DFT results

Task: estimate the GGA-PBE result for GeSn3O8 [Cmmm].
Answer: volume of the unit cell 284.9 Å³ and number of formula units Z 2

Task: estimate the r²SCAN result for molybdenum rhodium nitride (Mo3RhN) [Pm-3m].
Answer: unit cell volume 67.15 Å³ and number of atoms in the cell 5